hexagonal NdPO$_{4}$ was studied in DFT-r2SCAN, where its one-dimensional rms displacement of Nd atoms at 298 K equals 0.074 Å, its one-dimensional rms displacement of P atoms at 298 K equals 0.077 Å and its one-dimensional rms displacement of O atoms at 298 K equals 0.100 Å.